DFT results

[PBE] TaV₂Ga₂ (P4/mbm, No. 127): unit cell volume (Z = 2) = 150.9 Å³
[MACE-MPA-0 (machine-learned potential)] Sr2PbO4 (P21/m): conventional cell volume = 273.7 Å³, number of atoms in the cell = 14, volume per atom = 19.55 Å³
[r2SCAN] BiSeO (I4/mmm, No. 139): cell volume V (12 atoms) = 247.9 Å³
[mBEEF] Mg₂MoPt₃ (P4/mmm, No. 123): unit cell volume (Z = 1) = 89.66 Å³
[r2SCAN] Ca₂Ru₂O₇ (Fd-3m, No. 227): cell volume V = 1060 Å³, number of formula units Z = 8
[PET-MAD-S 1.6+D3(BJ) (machine-learned potential)] CaZnMg₂O₄ (Pmm2, No. 25): cell volume = 83.25 Å³, number of atoms in the cell = 8
[r²SCAN+rVV10] Rb₂ZnO₂ (Ibam, No. 72): unit-cell volume = 367.8 Å³, number of formula units Z = 4, volume per atom = 18.39 Å³
[PBE] AgLi₇O₄ (R-3m, No. 166): unit cell volume (hexagonal axes, Z = 3) = 463.1 Å³
[r2SCAN] MoNi₂Si₂ (P4/mbm, No. 127): volume of the unit cell (Z = 2) = 118.3 Å³, volume per atom = 11.83 Å³
[vdW-DF-cx] antifluorite dimagnesium carbide: volume of the conventional unit cell (12 atoms) = 166.8 Å³, volume per atom = 13.90 Å³
[r2SCAN] Ba₂LuO₃Br (P4/nmm, No. 129): unit cell volume (Z = 2) = 290.1 Å³
[r2SCAN] cubic lithium sulfide: volume of the unit cell (12 atoms) = 184.8 Å³, volume per atom = 15.40 Å³